First-principles data

We ran DFT (PBEsol) on Hf₄GaSn (space group P4/mcc, No. 124) (superlattice with 1/1 periodicity) and found that its E_f is -0.39 eV atom⁻¹.

We ran r²SCAN+rVV10 on Sr₂VS₄ (space group Pnn2, No. 34) and found that its E_f is -1.79 eV atom⁻¹.

When SrMgAg₂Zn₂ (space group P-3m1, No. 164) is calculated with HSE06 hybrid DFT, the E_f is -0.21 eV atom⁻¹.

When La₃YO₈ (space group Cm, No. 8) is calculated with MACE-MPA-0 (machine-learned potential), the E_f is -3.03 eV atom⁻¹.

When a randomly substituted solid solution of Mn₀.₂₅Fe₀.₇₅SiO₃ (space group P2₁/c, No. 14) is calculated with r²SCAN+U, the E_f is -2.53 eV atom⁻¹.

We ran r²SCAN+rVV10 on Cs₈MoAs₁₄S₄ (space group C2, No. 5) and found that its E_f is -0.64 eV atom⁻¹.

We ran r²SCAN+rVV10 on CoAlCrBSe6 (space group C2/m) and found that its E_f is -0.53 eV atom⁻¹.

When KNa₂Au₃As₂ (space group R-3m, No. 166) is calculated with PBEsol+D3, the E_f is -0.32 eV atom⁻¹.

We ran r2SCAN meta-GGA on a randomly substituted solid solution of Cu₂ZrIn₀.₅Al₀.₅ (space group Fm-3m, No. 225) and found that its E_f is -0.33 eV atom⁻¹.

We ran MACE-MPA-0 (machine-learned potential) on Nb2AlSb3 (space group P-4m2) and found that its E_f is -0.26 eV atom⁻¹.

When Ti₄Ir₃Pd (space group Pmma, No. 51) is calculated with r2SCAN meta-GGA, the E_f is -0.83 eV atom⁻¹.

We ran r2SCAN meta-GGA on Ba2Sr2Ca(BO3)3Cl (space group C2221) and found that its E_f is -3.06 eV atom⁻¹.

We ran revTPSS on InVO4 (space group Cmcm) and found that its E_f is -2.02 eV atom⁻¹.

When LaIn₂Al₂ (space group I4/mmm, No. 139) is calculated with DFT-LDA (remark: doubtful: it includes the strain energy of another functional's geometry), the E_f is -0.28 eV atom⁻¹.

When Mg₃Al₂Se₆ (space group R3, No. 146) is calculated with PET-OMAD-S (machine-learned potential), the E_f is -1.01 eV atom⁻¹.

When Cs4Pt2S2TeSe (space group Cm) is calculated with HSE06 hybrid DFT, the E_f is -1.01 eV atom⁻¹.

We ran r2SCAN meta-GGA on copper(II) tantalate (space group Pmmm, No. 47) and found that its E_f is -2.57 eV atom⁻¹.

We ran r2SCAN meta-GGA on YIr₃ (space group R-3m, No. 166) and found that its E_f is -0.64 eV atom⁻¹.

When BaTaO3 (space group Pm-3m) is calculated with r2SCAN meta-GGA, the E_f is -3.14 eV atom⁻¹.

We ran HSE06 hybrid DFT on In₄Al₂P₃Sb₂As (space group R3, No. 146) (remark: doubtful: it includes the strain energy of another functional's geometry) and found that its E_f is -0.29 eV atom⁻¹.

When LiMg₄InO₆ (space group P4/nmm, No. 129) is calculated with r²SCAN+rVV10, the E_f is -2.66 eV atom⁻¹.

When V5B2C (space group I4/mcm) is calculated with rMS-RPBEl (remark: doubtful: it includes the strain energy of another functional's geometry), the E_f is -0.59 eV atom⁻¹.

We ran r2SCAN meta-GGA on BaCuPS₄ (space group I-4, No. 82) and found that its E_f is -0.98 eV atom⁻¹.

We ran OFR2 on SrHfAu2 (space group P4/mmm) and found that its E_f is -0.54 eV atom⁻¹.